- InSiSe3 (space group P-31m): optB86b-vdW barrier height for layer gliding 1.48 meV/Å^2, sliding energy barrier (higher value if there are two interlayer gaps) 1.48 meV/Å^2